DFT results

In2Ni3S2 (space group R-3m) | r2SCAN | volume of the conventional unit cell (hexagonal axes, Z = 3): 337.5 Å³
spinel ZnIn2O4 (space group Fd-3m) | HSEsol | unit cell volume: 692.2 Å³ | number of formula units Z: 8
F3LiV (space group Fddd) | r2SCAN+rVV10 | unit cell volume (Z = 16): 908.8 Å³
Be7HgPo6Te2 (space group C2) | r2SCAN | unit-cell volume: 831.4 Å³ | number of formula units Z: 2
AsNaS2 (space group Cc) | LDA | cell volume (Z = 4): 339.8 Å³ | volume per atom: 21.24 Å³
Ba2O9SrY4 (space group R3c) | BEEF-vdW | cell volume (hexagonal axes): 1645 Å³ | number of atoms in the cell: 96
AlCuSTe (space group P-4) | r2SCAN | volume of the conventional unit cell (16 atoms): 361.5 Å³
CuNb3O8 (space group P21/c) | vdW-DF2 | unit cell volume: 604.8 Å³ | number of atoms in the cell: 48
C4Si4SnTi (space group Cm) | r2SCAN | unit cell volume (20 atoms): 274.8 Å³
CaNiGe (space group Pnma) | r2SCAN | unit cell volume (12 atoms): 237.6 Å³
TaRu3 (space group Pm-3m) | r2SCAN | unit cell volume (4 atoms): 58.02 Å³
Ag3Sn4 (space group R-3m) | HSE06 | unit cell volume (hexagonal axes): 508.5 Å³ | number of atoms in the cell: 21
B2 LuZn | HSE06 | cell volume V: 43.22 Å³ | number of formula units Z: 1
Ba2La4O9Sr (space group R3) | PBEsol | volume of the conventional unit cell (hexagonal axes, 48 atoms): 902.6 Å³
AuGa2Pt (space group Pmc21) | optPBE-vdW | conventional cell volume: 140.8 Å³ | number of atoms in the cell: 8
CdCl4Mn (space group Fdd2) | r2SCAN+U | unit cell volume (Z = 8): 1144 Å³
GaGe2Sb (space group I-42d) | HSE06 | unit cell volume: 418.4 Å³ | number of formula units Z: 4
HgTe (space group F-43m) | PBE | unit cell volume (8 atoms): 295.4 Å³
CsF6Pb2Rb (space group P4/mmm) | PBEsol | cell volume V: 218.8 Å³ | number of atoms in the cell: 10
Cd2CuMg2P3 (space group Imm2) | r2SCAN | conventional cell volume: 326.4 Å³ | number of formula units Z: 2 | volume per atom: 20.40 Å³
Fe2GeO4 (space group I41/amd) | PBE+U | unit cell volume: 310.5 Å³ | number of atoms in the cell: 28
O3-CoNaO2 | PBE | cell volume V (hexagonal axes, Z = 3): 115.8 Å³
CoZn2 (space group C2/m) | BEEF-vdW | unit cell volume (Z = 2): 78.25 Å³ | volume per atom: 13.04 Å³
Fe2Ni3 (space group Immm) | EAM (force field) | cell volume: 112.1 Å³ | number of atoms in the cell: 10